Computed values

According to r²SCAN+rVV10, K2TiO3 in Cmcm has a shear elastic modulus of 30 GPa and an elastic modulus (E) of 77 GPa.

At the r²SCAN level, monoclinic W4B3 in C2/m, monoclinic shows a shear elastic modulus of 159 GPa, an elastic modulus (E) of 412 GPa, a Poisson coefficient of 0.29, a calculated density of 15.8 g/cm³, a bulk modulus under hydrostatic loading of 331 GPa and a Ranganathan–Ostoja-Starzewski anisotropy index of 0.58.

At the r²SCAN level, orthorhombic Sc4Cu3Zn in Pmmm, orthorhombic shows a shear elastic modulus of 46.0 GPa, an elastic modulus (E) of 118 GPa, a Poisson coefficient of 0.29, a calculated density of 5.22 g/cm³, a bulk modulus under hydrostatic loading of 92.1 GPa and a Ranganathan–Ostoja-Starzewski anisotropy index of 0.46.

According to r²SCAN+rVV10, rhombohedral Pb4SnTe5 in R-3m, rhombohedral has a shear elastic modulus of 28 GPa and an elastic modulus (E) of 70 GPa.

At the r²SCAN+rVV10 level, Ba3Sb4 in Fdd2 shows a shear elastic modulus of 15.9 GPa, an elastic modulus (E) of 40.7 GPa, a Poisson coefficient of 0.28, a calculated density of 5.40 g/cm³, a bulk modulus under hydrostatic loading of 30.7 GPa and a Ranganathan–Ostoja-Starzewski anisotropy index of 0.23.

According to r²SCAN, orthorhombic Sr2Al3 in Fdd2, orthorhombic has a shear elastic modulus of 23.2 GPa, an elastic modulus (E) of 58.0 GPa, a Poisson coefficient of 0.25, a calculated density of 3.04 g/cm³, a bulk modulus under hydrostatic loading of 38.6 GPa and a Ranganathan–Ostoja-Starzewski anisotropy index of 0.63.

At the r²SCAN level, triclinic BaCa(O2)2 in P-1, triclinic shows a shear elastic modulus of 37.0 GPa, an elastic modulus (E) of 96.5 GPa, a Poisson coefficient of 0.30, a calculated density of 4.43 g/cm³, a bulk modulus under hydrostatic loading of 81.4 GPa and a Ranganathan–Ostoja-Starzewski anisotropy index of 0.50.

According to r²SCAN, orthorhombic TmPdAl in Pnma, orthorhombic has a shear elastic modulus of 37.3 GPa, an elastic modulus (E) of 100 GPa, a Poisson coefficient of 0.35, a calculated density of 8.78 g/cm³, a bulk modulus under hydrostatic loading of 110 GPa and a Ranganathan–Ostoja-Starzewski anisotropy index of 0.77.

According to r²SCAN, CdGe2O5 in P-1 has a shear elastic modulus of 64.2 GPa, an elastic modulus (E) of 167 GPa, a Poisson coefficient of 0.30, a calculated density of 6.24 g/cm³, a bulk modulus under hydrostatic loading of 122 GPa and a Ranganathan–Ostoja-Starzewski anisotropy index of 1.7.

At the r²SCAN level, cubic YNi4Sn in F-43m, cubic shows a shear elastic modulus of 49 GPa and an elastic modulus (E) of 131 GPa.

According to r²SCAN+rVV10, tetragonal BaCrC in P4/nmm, tetragonal has a shear elastic modulus of 19.4 GPa, an elastic modulus (E) of 50.6 GPa, a Poisson coefficient of 0.30, a calculated density of 5.03 g/cm³, a bulk modulus under hydrostatic loading of 41.3 GPa and a Ranganathan–Ostoja-Starzewski anisotropy index of 16.

At the r²SCAN level, orthorhombic BiGaO3 in Pnma, orthorhombic shows a shear elastic modulus of 79 GPa and an elastic modulus (E) of 207 GPa.

At the r²SCAN level, CaRh2SiP in I4mm shows a shear elastic modulus of 80.8 GPa, an elastic modulus (E) of 202 GPa, a Poisson coefficient of 0.25, a calculated density of 6.30 g/cm³, a bulk modulus under hydrostatic loading of 136 GPa and a Ranganathan–Ostoja-Starzewski anisotropy index of 0.23.

At the r²SCAN level, Tm6Ni2Sn in Immm shows a shear elastic modulus of 30.4 GPa, an elastic modulus (E) of 79.1 GPa, a Poisson coefficient of 0.30, a calculated density of 9.61 g/cm³, a bulk modulus under hydrostatic loading of 66.2 GPa and a Ranganathan–Ostoja-Starzewski anisotropy index of 0.10.

At the r²SCAN level, tetragonal Au4InSn2Bi in I4/mmm, tetragonal shows a shear elastic modulus of 11.4 GPa, an elastic modulus (E) of 32.7 GPa, a Poisson coefficient of 0.43, a calculated density of 11.8 g/cm³, a bulk modulus under hydrostatic loading of 79.0 GPa and a Ranganathan–Ostoja-Starzewski anisotropy index of 83.

At the r²SCAN+rVV10 level, cubic CdIn5O8 in F-43m, cubic shows a shear elastic modulus of 44 GPa and an elastic modulus (E) of 121 GPa.